Calculated properties

orthorhombic Re3Ge7 (Cmcm, orthorhombic) / r²SCAN / energy above hull 31 meV/atom / cohesive energy 4.95 eV/atom / states at Fermi level 0.16 per eV per atom / unenhanced Sommerfeld coefficient 3.7 mJ/(mol K²) / density 10.98 g/cm³ / formation energy with spin-orbit coupling 0.058 eV/atom
monoclinic MnFe3Ga2 (C2/c, monoclinic) / r²SCAN / energy above hull 76 meV/atom / cohesive energy 3.90 eV/atom / states at Fermi level 0.38 per eV per atom / unenhanced Sommerfeld coefficient 5.40 mJ/(mol K²) / density 7.97 g/cm³
trigonal Nb2C (P-3m1, trigonal) / PBEsol+DMFT / electronic heat capacity coefficient γ 2.910 mJ/(mol K²) [lab value: NbC0.5 (alloy, orthorhombic): Sommerfeld coefficient 0.839 mJ/(mol K²)]
orthorhombic La5Ag2N2 (Ima2, orthorhombic) / r²SCAN+rVV10 / energy above hull 70 meV/atom / cohesive energy 4.89 eV/atom / states at Fermi level 0.73 per eV per atom / unenhanced Sommerfeld coefficient 15.48 mJ/(mol K²) / density 6.39 g/cm³
rhombohedral Ti3Nb2Ga2 (R-3m, rhombohedral) / r²SCAN / energy above hull 79 meV/atom / cohesive energy 4.99 eV/atom / states at Fermi level 1.05 per eV per atom / unenhanced Sommerfeld coefficient 17.29 mJ/(mol K²) / density 6.70 g/cm³
cubic YPd2Sb (Fm-3m, cubic) / r²SCAN / energy above hull 120 meV/atom / cohesive energy 4.61 eV/atom / states at Fermi level 0.29 per eV per atom / unenhanced Sommerfeld coefficient 2.72 mJ/(mol K²) / density 9.05 g/cm³ / formation energy with spin-orbit coupling -0.885 eV/atom
orthorhombic WNi6Ir (Fmmm, orthorhombic) / r²SCAN / energy above hull 106 meV/atom / cohesive energy 5.38 eV/atom / states at Fermi level 0.88 per eV per atom / unenhanced Sommerfeld coefficient 16.56 mJ/(mol K²) / density 13.05 g/cm³ / formation energy with spin-orbit coupling -0.001 eV/atom
hexagonal NbPt2 (P6/mmm, hexagonal), at 12 gigapascals / PBEsol+DMFT / electronic heat capacity coefficient γ 9.015 mJ/(mol K²)
tetragonal La5Zn3 (I4/mcm, tetragonal) / r²SCAN / energy above hull 60 meV/atom / cohesive energy 3.21 eV/atom / states at Fermi level 0.86 per eV per atom / unenhanced Sommerfeld coefficient 16.16 mJ/(mol K²) / density 6.46 g/cm³
tetragonal CaMg2Ge (P4/nmm, tetragonal) / r²SCAN / energy above hull 94 meV/atom / cohesive energy 2.75 eV/atom / states at Fermi level 0.14 per eV per atom / unenhanced Sommerfeld coefficient 1.28 mJ/(mol K²) / density 2.76 g/cm³
tetragonal ScMg3Ni4 (P4/mmm, tetragonal) / r²SCAN / energy above hull 101 meV/atom / cohesive energy 3.66 eV/atom / states at Fermi level 0.44 per eV per atom / unenhanced Sommerfeld coefficient 8.24 mJ/(mol K²) / density 5.13 g/cm³
LaAu3Sc4O12 (Im-3) / r²SCAN / vibrational entropy (50 K) 24 J/(mol K) / vibrational entropy (100 K) 92 J/(mol K) / vibrational entropy (200 K) 248 J/(mol K) / vibrational entropy (298 K) 388 J/(mol K) / vibrational entropy (600 K) 690 J/(mol K) / vibrational entropy (1000 K) 934 J/(mol K)
Cu2AsO4 (I41/amd) / r²SCAN+U / energy above hull 59 meV/atom / states at Fermi level 0.40 per eV per atom / unenhanced Sommerfeld coefficient 6.58 mJ/(mol K²) / density 5.68 g/cm³
amorphous Hf57La23Sr11Si9 oxide / r²SCAN+rVV10 (remark: a learned potential made the glass) / vibrational entropy at 300 K 2.63 k_B per atom / zero-point energy 65.0 meV/atom
Ba2PtGaO2 (P4/nmm) / r²SCAN, harmonic / ratio of the lowest phonon gap's upper edge to its lower (1 if there is no gap) by r2SCAN 1.42 / zero-point energy by r2SCAN 30.6 meV per atom / vibrational entropy at 298 K by r2SCAN 215.4 J/(mol K)
hexagonal V3Sb2S6 (P63/mcm, hexagonal) / r²SCAN / isochoric heat capacity (50 K) 53 J/(mol K) / isochoric heat capacity (100 K) 120 J/(mol K) / isochoric heat capacity (200 K) 207 J/(mol K) / isochoric heat capacity (298 K) 239 J/(mol K) / isochoric heat capacity (600 K) 265 J/(mol K) / isochoric heat capacity (1000 K) 271 J/(mol K)